Calculated properties

Q: What does r2SCAN+rVV10 give for Al(OH)2Cl·2H2O (space group C2/c)?
A: The ω_max is 3758 cm⁻¹, the highest Γ-point LO phonon wavenumber is 3757 cm⁻¹, the average phonon wavenumber is 1027 cm⁻¹, the ΘD from the first moment of the phonon DOS is 1970 K, the largest gap in the phonon spectrum is 1757 cm⁻¹ and the zero-point vibrational energy is 191.0 meV per atom.

Task: estimate the r²SCAN result for RbK3Zn2Pb2 (space group Pm).
Answer: average Bader charge of Rb 0.69 e, average Bader charge of K 0.73 e, average Bader charge of Zn -0.23 e and average Bader charge of Pb -1.21 e

Task: estimate the r²SCAN result for SrLa (space group P4/nmm).
Answer: normalized volume derivative of the magnetic moment, (V/M)(dM/dV) 1.57 and inverse volume compressibility 16.1 GPa

Task: estimate the r²SCAN result for LaPdIn2 (space group Cmcm).
Answer: optical reflectivity R at 450 nm 53 %, optical reflectivity R at 550 nm 56 %, optical reflectivity R at 633 nm 57 % and optical reflectivity R at 650 nm 56 %

Q: What does r²SCAN give for La3RhAl3Ge2 (space group P-62m)?
A: The electronic density of states at the Fermi level N(EF) is 0.30 per eV per atom.

Q: What does r²SCAN give for Ru3IrGa4 (space group Pmmm)?
A: The intraband plasma frequency is 6.32 eV, the RMS Fermi velocity is 5.34 ×10⁵ m/s, the resistivity–mean free path product (ρλ) is 8.37 ×10⁻¹⁶ Ω m², the minimum unscreened plasma frequency is 5.60 eV, the maximum Drude plasma frequency is 6.73 eV and the ρλ product along the best axis is 6.67 ×10⁻¹⁶ Ω m².

Task: estimate the PBEsol result for Nb3CuAu2Zn6 (space group Cmmm) (uniaxially strained by -3.6% along [010], zero transverse strain).
Answer: lowest zone-center optical phonon frequency (negative if imaginary) 50.44 cm⁻¹

Q: What does HSE06+SOC give for holes in Ru2Ge3 (space group P-4c2)?
A: The peak thermoelectric power factor per relaxation time at 300 K is 2.5 ×10¹⁰ W/(m K² s), the peak thermoelectric power factor per relaxation time at 600 K is 6.6 ×10¹⁰ W/(m K² s) and the peak thermoelectric power factor per relaxation time at 900 K is 11 ×10¹⁰ W/(m K² s).

Task: estimate the r²SCAN result for PrNiGe (space group P63/mmc) (non-spin-polarized).
Answer: ΔEf -0.73 eV atom⁻¹

Task: estimate the r2SCAN+rVV10 result for CdCl2(0001) on a rhombohedral InSe(0001) substrate.
Answer: interface separation energy 0.227 J m-2, shortest interfacial contact distance 3.82 angstrom and interfacial dipole energy 0.0105 eV

Q: What does r2SCAN with HSE06 band edges give for a Na atom occupying a Sr lattice site in Li2SrGeS4 (space group I-42m)?
A: The (0/-) thermodynamic transition level above the valence band edge is 0.41 eV and the (0/-) thermodynamic transition level below the conduction band edge is 2.83 eV.

Q: What does r²SCAN give for BaHf2S4 (space group P21/m)?
A: The rigidity modulus is 32 GPa and the E-modulus is 82 GPa.

Q: What does MACE-MPA-0+D3(BJ) (machine-learned potential) give for InAl2B2N5 (space group Imm2)?
A: The atomic volume is 9.1 Å³ per atom.

Task: estimate the r²SCAN result for Ti2Pt2InSb (space group I-42d).
Answer: shortest Pt–Sb distance 2.66 angstrom, shortest Ti–Pt distance 2.67 angstrom and shortest Pt–In distance 2.70 angstrom

Task: estimate the HSE06 result for the (100) surface of YNiP2 (space group I-4m2) (9.4 Å film).
Answer: DOS within ~0.2 eV of EF 0.332 states/eV per atom

Q: What does HSEsol give for In6WO12 (space group R-3)?
A: The ΔEf is -1.80 eV atom⁻¹.